Crystal	Symmetry	Theory	Result
CrPSe3S	#12	r²SCAN+rVV10	monolayer total magnetic moment 3 μB per formula unit; overall nucleus-to-nucleus thickness of the 2D sheet 3.93 angstrom; centre-to-centre layer separation in the crystal 6.40 angstrom; distance of closest approach between atoms of different layers 3.70 angstrom
LiTi3Cl8	#8	r²SCAN+U+rVV10	monolayer total magnetic moment 1 μB per formula unit; overall nucleus-to-nucleus thickness of the 2D sheet 2.93 angstrom; strain ε of the layer when freed from the bulk 0.0 %; centre-to-centre layer separation in the crystal 5.86 angstrom; distance of closest approach between atoms of different layers 3.63 angstrom
CrOF	#63	r²SCAN+U+rVV10	monolayer total magnetic moment 3 μB per formula unit; overall nucleus-to-nucleus thickness of the 2D sheet 4.20 angstrom; centre-to-centre layer separation in the crystal 6.51 angstrom; distance of closest approach between atoms of different layers 2.77 angstrom
MoOF	#156	r²SCAN+U+rVV10	monolayer total magnetic moment 3 μB per formula unit; overall nucleus-to-nucleus thickness of the 2D sheet 1.87 angstrom; strain ε of the layer when freed from the bulk -0.5 %; centre-to-centre layer separation in the crystal 3.98 angstrom; distance of closest approach between atoms of different layers 2.89 angstrom
CrBrCl2	C2/m	r²SCAN+U+rVV10	monolayer total magnetic moment 3 μB per formula unit; overall nucleus-to-nucleus thickness of the 2D sheet 2.89 angstrom; strain ε of the layer when freed from the bulk 0.0 %; centre-to-centre layer separation in the crystal 5.88 angstrom; distance of closest approach between atoms of different layers 3.68 angstrom